Simulation summary

formula & functional & remark & result \\
\hline
YTaO4(001)/4H SiC(11-20) & r2SCAN+rVV10 with HSE06 band edges & - & valence-band offset (YTaO4 minus SiC) -2.80 eV; conduction-band offset (YTaO4 minus SiC) -0.309 eV \\
orthorhombic CaSnO3(100)/NiF2(100) & r2SCAN+rVV10 with HSE06 band edges & - & valence-band offset (CaSnO3 minus NiF2) -0.00858 eV; conduction-band offset (CaSnO3 minus NiF2) -1.79 eV \\
Fm-3m PbS(100) on Pm-3m CsPbBr3(100) & r2SCAN+rVV10 with HSE06 band edges & - & valence-band offset (PbS minus CsPbBr3) 0.164 eV; conduction-band offset (PbS minus CsPbBr3) -0.414 eV \\
CaCd2P2(10-11)/ZrOS(100) & r2SCAN+rVV10 with HSE06 band edges & - & valence-band offset (CaCd2P2 minus ZrOS) 1.77 eV; conduction-band offset (CaCd2P2 minus ZrOS) -0.0903 eV \\
Se(10-10)/RbO(011) & r2SCAN+rVV10 with HSE06 band edges & - & valence-band offset (Se minus RbO) -0.674 eV; conduction-band offset (Se minus RbO) -2.60 eV \\
t-ZrO2(001)/CsCl(100) & r2SCAN+rVV10 with HSE06 band edges & - & valence-band offset (ZrO2 minus CsCl) -0.11 eV; conduction-band offset (ZrO2 minus CsCl) -1.01 eV \\
MgTe2(100)/t-ZrO2(001) & r2SCAN+rVV10 with HSE06 band edges & - & valence-band offset (MgTe2 minus ZrO2) 3.71 eV; conduction-band offset (MgTe2 minus ZrO2) -0.24 eV \\
ZnGa2Te4(100)/Ba2In2O5(100) & r2SCAN+rVV10 with HSE06 band edges & - & valence-band offset (ZnGa2Te4 minus Ba2In2O5) 0.06 eV; conduction-band offset (ZnGa2Te4 minus Ba2In2O5) -0.58 eV \\
cubic CuI(100)/cubic CdSe(100), coincidence cell 3 & r2SCAN+rVV10 & not checked against measurements & valence-band offset (CuI minus CdSe) 1.61 eV; conduction-band offset (CuI minus CdSe) 2.22 eV \\
AgCuS(001)/HfSe2(0001) & r2SCAN+rVV10 with HSE06 band edges & - & valence-band offset (AgCuS minus HfSe2) 0.04 eV; conduction-band offset (AgCuS minus HfSe2) 0.17 eV \\
XeF2(101)/Ga2AsP(100) [zincblende (110)] & r2SCAN+rVV10 with HSE06 band edges & - & valence-band offset (XeF2 minus Ga2AsP) -2.49 eV; conduction-band offset (XeF2 minus Ga2AsP) -0.369 eV \\
rhombohedral LaAlO3(11-20)/AlInAs2(100) [zincblende (110)] & r2SCAN+rVV10 with HSE06 band edges & - & valence-band offset (LaAlO3 minus AlInAs2) -3.45 eV; conduction-band offset (LaAlO3 minus AlInAs2) 0.391 eV \\
P41212 SiO2(001) on R-3m NaN3(01-12) & r2SCAN+rVV10 with HSE06 band edges & - & valence-band offset (SiO2 minus NaN3) -2.18 eV; conduction-band offset (SiO2 minus NaN3) 0.14 eV \\
Pnnm InS(100) on F-43m AlP(110) & r2SCAN+rVV10 with HSE06 band edges & - & valence-band offset (InS minus AlP) -0.929 eV; conduction-band offset (InS minus AlP) -1.31 eV \\
F-43m GaP(110) on I-42d AgGaS2(110) & DFT-HSE06 & this method missed its lab check & valence-band offset (GaP minus AgGaS2) 0.58 eV; conduction-band offset (GaP minus AgGaS2) 0.52 eV \\
P4/nmm PrOBr(001) on Pm-3m BaSnO3(100), fit 2 & r2SCAN+rVV10 with HSE06 band edges & 4f levels left out & valence-band offset (PrOBr minus BaSnO3) -1.18 eV; conduction-band offset (PrOBr minus BaSnO3) 1.62 eV \\
SnO2(100)/KAlF4(001) & r2SCAN+rVV10 with HSE06 band edges & - & valence-band offset (SnO2 minus KAlF4) -1.24 eV; conduction-band offset (SnO2 minus KAlF4) -8.08 eV \\
cubic CdSe(111)A/ZnGeO3(0001) & r2SCAN+rVV10 with HSE06 band edges & - & valence-band offset (CdSe minus ZnGeO3) 2.14 eV; conduction-band offset (CdSe minus ZnGeO3) -0.933 eV \\
F-43m AlAs(110) on P31c Ge3N4(10-10) & r2SCAN+rVV10 with HSE06 band edges & - & valence-band offset (AlAs minus Ge3N4) 1.15 eV; conduction-band offset (AlAs minus Ge3N4) -0.69 eV \\
P-3m1 Sm2O2Se(01-11) on Pna21 MgSiN2(100) & r2SCAN+rVV10 with HSE06 band edges & 4f levels left out & valence-band offset (Sm2O2Se minus MgSiN2) 1.18 eV; conduction-band offset (Sm2O2Se minus MgSiN2) -1.44 eV \\
NaCl(110)/rhombohedral BaTiO3(11-20), coincidence cell 2 & r2SCAN+rVV10 with HSE06 band edges & - & valence-band offset (NaCl minus BaTiO3) -1.83 eV; conduction-band offset (NaCl minus BaTiO3) 1.19 eV \\
BaO(100)/BaSi2O5(100) & r2SCAN+rVV10 with HSE06 band edges & - & valence-band offset (BaO minus BaSi2O5) 2.29 eV; conduction-band offset (BaO minus BaSi2O5) -1.16 eV \\
Fm-3m PbS(100) on Pmmm KAuO2(010) & r2SCAN+rVV10 with HSE06 band edges & - & valence-band offset (PbS minus KAuO2) 0.527 eV; conduction-band offset (PbS minus KAuO2) -1.93 eV \\
R-3m NaInSe2(01-12) on Pnma TaVO5(010) & r2SCAN+rVV10 with HSE06 band edges & - & valence-band offset (NaInSe2 minus TaVO5) 1.59 eV; conduction-band offset (NaInSe2 minus TaVO5) -0.12 eV \\